formula & space group & functional & remark & result \\
\hline
PbBr2 & P63mc & DFT-LDA & - & volume of the conventional unit cell 195.8 Å³; number of formula units Z 2; volume per atom 32.63 Å³ \\
La$_{10}$Mg$_{5}$Ga$_{2}$Ge$_{3}$O$_{29}$ & P1 & r²SCAN+U & - & cell volume V (Z = 1) 594.4 Å³ \\
CsVF$_{3}$ & P6$_{3}$/mmc & r²SCAN+U & - & volume of the unit cell 489.6 Å³; number of atoms in the cell 30 \\
PtZn & P6$_{3}$/mmc & DFT (PBEsol) & - & unit cell volume 66.07 Å³; number of formula units Z 2; volume per atom 16.52 Å³ \\
K$_{2}$NaAlAs$_{2}$ & Ibam & r²SCAN+rVV10 & - & unit-cell volume 638.6 Å³; number of atoms in the cell 24 \\
TiS$_{2}$ & P$\bar{3}$m1 & PBE+D3(BJ) & - & unit cell volume (Z = 1) 53.76 Å³; volume per atom 17.92 Å³ \\
SrO & P6$_{3}$/mmc & PET-OMAD-S (machine-learned potential) & - & cell volume V 79.34 Å³; number of atoms in the cell 4; volume per atom 19.84 Å³ \\
GaP & P6$_{3}$/mmc & GFN1-xTB (tight binding) & - & unit cell volume 75.59 Å³; number of atoms in the cell 4; volume per atom 18.90 Å³ \\
cotunnite-type SnCl2 & Pnma & vdW-DF & - & conventional cell volume 349.8 Å³; number of formula units Z 4; volume per atom 29.15 Å³ \\
Al$_{6}$GaBAs$_{8}$ & P3m1 & DFT (PBE) & - & unit cell volume 358.9 Å³; number of formula units Z 1; volume per atom 22.43 Å³ \\
Eu6In2HCl & Fm-3m & r2SCAN meta-GGA & - & unit cell volume 1179 Å³; number of atoms in the cell 40 \\
LiRuGa$_{2}$ & Fm$\bar{3}$m & r2SCAN meta-GGA & - & unit-cell volume (Z = 4) 216.2 Å³; volume per atom 13.51 Å³ \\
ScMoB$_{2}$ & Amm2 & r2SCAN meta-GGA & - & unit cell volume 91.25 Å³; number of formula units Z 2; volume per atom 11.41 Å³ \\
KLuS$_{2}$ & R$\bar{3}$m & PET-MAD-S 1.6 (machine-learned potential) & - & cell volume (hexagonal axes) 294.3 Å³; number of atoms in the cell 12 \\
KBaAs & F-43m & DFT (PBEsol) & - & conventional cell volume 457.9 Å³; number of formula units Z 4; volume per atom 38.16 Å³ \\
TiSnO4 & Pmn21 & rigid-ion Morse (force field) & - & unit cell volume 134.5 Å³; number of formula units Z 2 \\
V$_{2}$MoWO$_{10}$ & P$\bar{4}$ & rVV10 & not the ground state & cell volume 188.2 Å³; number of formula units Z 1 \\
Gd$_{2}$CuO$_{4}$ & I4/mmm & DFT (PBE) & - & unit cell volume (Z = 2) 183.3 Å³; volume per atom 13.09 Å³ \\
Fr$_{4}$NpO$_{5}$ & I4 & r²SCAN+U & - & volume of the unit cell (Z = 2) 514.8 Å³ \\
CaMg$_{2}$Au$_{2}$ & I4/mmm & MACE-MPA-0 (machine-learned potential) & - & unit cell volume 227.9 Å³; number of formula units Z 2 \\
TaV$_{2}$C$_{2}$ & Cmc2$_{1}$ & DFT (PBEsol) & - & cell volume 210.2 Å³; number of atoms in the cell 20 \\
Cd$_{5}$Al$_{2}$Te$_{8}$ & I$\bar{4}$m2 & HSE06 hybrid DFT & - & unit-cell volume 1021 Å³; number of formula units Z 2 \\
LaSc4Ga5 & P4/mmm & DFT (PBEsol) & - & cell volume (10 atoms) 195.0 Å³ \\
LaBiPdS5 & Pmc21 & r²SCAN+rVV10 & - & unit cell volume (Z = 2) 336.8 Å³; volume per atom 21.05 Å³ \\
Sc$_{2}$NiPt & Fm$\bar{3}$m & r2SCAN meta-GGA & - & unit cell volume (16 atoms) 267.5 Å³; volume per atom 16.72 Å³ \\
PbMgS$_{2}$ & Pmmn & DFT (PBEsol) & - & volume of the conventional unit cell 179.4 Å³; number of formula units Z 2; volume per atom 22.42 Å³ \\
ordered Mg$_{0.25}$Cd$_{0.75}$ & I4/mmm & DFT (PBEsol) & - & unit cell volume (8 atoms) 165.7 Å³ \\
monoclinic Cd2MgAsClI2 & Pm, #6 & PET-MAD-S 1.6 (machine-learned potential) & - & cell volume 242.1 Å³; number of atoms in the cell 7 \\
BaMgIn & Imm2 & r2SCAN meta-GGA & - & volume of the unit cell 405.8 Å³; number of atoms in the cell 12 \\
GeO2 & R32 & MACE-MPA-0 (machine-learned potential) & - & cell volume (hexagonal axes, 27 atoms) 529.3 Å³ \\
MgSc$_{2}$HfO$_{6}$ & Imm2 & SevenNet-l3i5+D3(BJ) (machine-learned potential) & - & cell volume (20 atoms) 238.7 Å³; volume per atom 11.93 Å³ \\
K$_{2}$HgSiTe$_{4}$ & I$\bar{4}$2m & PBE0 & - & unit cell volume (Z = 2) 541.3 Å³ \\